{"compound": "V3NbTa2N6", "space_group": "P-6", "method": "MACE-MPA-0 (machine-learned potential)", "cell volume V [Å³]": 125.8, "number of formula units Z": 1}
{"compound": "Mn3CuNd4P3O4Te", "space_group": "P4/nmm", "method": "r²SCAN", "cell volume V (Z = 2) [Å³]": 579.2, "volume per atom [Å³]": 18.10}
{"compound": "Pb3KSbTe5", "space_group": "R3m", "method": "r2SCAN+rVV10", "cell volume V (hexagonal axes) [Å³]": 1048, "number of atoms in the cell": 30}
{"compound": "Al6Zn2Zr3Hf", "space_group": "R3m", "method": "PBEsol", "cell volume V (hexagonal axes) [Å³]": 608.3, "number of formula units Z": 3}
{"compound": "Ta2SrS6", "space_group": "P-31m", "method": "PBEsol", "cell volume V (Z = 1) [Å³]": 217.7}
{"compound": "TiGeO4", "space_group": "C2/m", "method": "MACE-MPA-0 (machine-learned potential)", "cell volume V (24 atoms) [Å³]": 270.9}
{"compound": "InCuRbF6", "space_group": "P312", "method": "SevenNet-l3i5 (machine-learned potential)", "cell volume V (9 atoms) [Å³]": 164.3}
{"compound": "ZnSrBa3", "space_group": "P21/m", "method": "r²SCAN", "cell volume V (Z = 2) [Å³]": 519.6, "volume per atom [Å³]": 51.96}
{"compound": "Ga2AgLa", "space_group": "Cmcm", "method": "r²SCAN", "cell volume V (Z = 4) [Å³]": 342.7}
{"compound": "PdCo6", "space_group": "C2/m", "method": "PET-OMat-S (machine-learned potential)", "cell volume V [Å³]": 162.1, "number of formula units Z": 2}
{"compound": "In7P2As2Sb3", "space_group": "I-4m2", "method": "r²SCAN", "cell volume V [Å³]": 851.6, "number of formula units Z": 2}
{"compound": "Sn2GeSi", "space_group": "R3m", "method": "MACE-MPA-0 (machine-learned potential)", "cell volume V (hexagonal axes, 12 atoms) [Å³]": 339.2}
{"compound": "CuRhSbAs", "space_group": "P3m1", "method": "PBE", "cell volume V [Å³]": 74.82, "number of atoms in the cell": 4}
{"compound": "Ag2ZrSr", "space_group": "P4/mmm", "method": "r2SCAN+SOC", "cell volume V [Å³]": 96.66, "number of formula units Z": 1}
{"compound": "InSc2Cl2F5", "space_group": "I4/mmm", "method": "r2SCAN+rVV10", "cell volume V (20 atoms) [Å³]": 382.4, "volume per atom [Å³]": 19.12}
{"compound": "Tl2Al4Ga3Hf3", "space_group": "F222", "method": "PBEsol", "cell volume V [Å³]": 869.6, "number of atoms in the cell": 48}
{"compound": "alpha-Cr2O3", "method": "r²SCAN", "cell volume V (hexagonal axes) [Å³]": 288.9, "number of atoms in the cell": 30}
{"compound": "YAgSe2", "space_group": "P2/m", "method": "PET-OMat-S+D3(BJ) (machine-learned potential)", "cell volume V (Z = 2) [Å³]": 202.4}
{"compound": "Sn3RhBa3", "space_group": "C2/m", "method": "r²SCAN", "cell volume V [Å³]": 958.2, "number of formula units Z": 4, "volume per atom [Å³]": 34.22}
{"compound": "Al2IrLi", "space_group": "Fm-3m", "method": "r²SCAN", "cell volume V (16 atoms) [Å³]": 217.2}
{"compound": "Zn5MgTeSSe4", "space_group": "Cm", "method": "LDA", "cell volume V (24 atoms) [Å³]": 546.9, "volume per atom [Å³]": 22.79}
{"compound": "C3I6", "space_group": "P-1", "method": "rVV10", "cell volume V (Z = 2) [Å³]": 551.6}
{"compound": "BiKO2", "space_group": "C2/c", "method": "r²SCAN", "cell volume V [Å³]": 305.8, "number of atoms in the cell": 16}
{"compound": "Li2NH2Br", "space_group": "Cmm2", "method": "HSE06+D3", "cell volume V [Å³]": 142.6, "number of formula units Z": 2}